formula & symmetry & system & functional & E_surf [J/m^2] \\
\hline
C1 N2 Ti3(010) slab & Cmmm, #65 & 12.7 Å film & DFT-PBEsol & 1.68 \\
IrGa2 & Fm-3m & (110) surface & DFT-r2SCAN & 1.22 \\